First-principles data

Within r2SCAN, a (201) slab of Pt$_{14}$CuGe (P4/mmm) is found to have a surface energy of 1.65 J/m2. Within r2SCAN, a (001) slab of MgRuRhIrGeSi (Pnma) is found to have a surface energy of 0.86 J/m2. A (110) slab of chalcopyrite zinc tin nitride (ZnSnN$_{2}$ termination above ZnSnN$_{2}$) was studied in r2SCAN, where its surface energy equals 1.69 J/m2. Within r2SCAN, a (100) slab of CaMn$_{4}$Al$_{8}$ (I4/mmm) is found to have a surface energy of 1.34 J/m2. The (100) surface of Ru2CuO6 (P42/mnm) (4.5 Å film) was studied in vdW-DF (remark: doubtful: it includes the strain energy of another functional's geometry), where its surface energy equals 1.00 J/m2. A (01$\bar{1}$2) slab of Hf$_{6}$Al$_{7}$ (R$\bar{3}$m) was studied in r2SCAN, where its surface energy equals 2.02 J/m2. Within r2SCAN, a (110) slab of ScRh$_{2}$Tl (Fm$\bar{3}$m) is found to have a surface energy of 1.41 J/m2. Within HSE06, a (110) slab of Li$_{4}$UO$_{5}$ (I4/m) (thickness t = 4.7 Å) is found to have a surface energy of 0.53 J/m2. The (001) surface of CaAgAsO4 (Pnma) was studied in r2SCAN, where its surface energy equals 0.63 J/m2. A (11$\bar{2}$0) slab of Co$_{2}$NiSi$_{3}$ (P$\bar{3}$m1) (thickness t = 7.8 Å) was studied in PBEsol, where its surface energy equals 1.14 J/m2. A (001) slab of TiCuGe (Pnma) was studied in r2SCAN, where its surface energy equals 1.78 J/m2. Within r2SCAN, a (10$\bar{1}$0) slab of 2H-silver gallate (AgO$_{2}$ termination above 2 Ga) is found to have a surface energy of 0.86 J/m2. A (210) slab of CdSiN$_{2}$ (Pna2$_{1}$) was studied in r2SCAN (remark: may be polar), where its surface energy equals 1.88 J/m2. Within r2SCAN, a (101) slab of Zn$_{23}$Be$_{8}$SnTe$_{32}$ (P$\bar{4}$2m) is found to have a surface energy of 0.27 J/m2. Within r2SCAN, a (401) slab of Ge$_{5}$P$_{6}$ (C2/m) (remark: may be polar) is found to have a surface energy of 0.25 J/m2. Within PBEsol, the (001) surface of LaPd4Ge2 (P42/mnm) (7.9 Å film) is found to have a surface energy of 1.58 J/m2.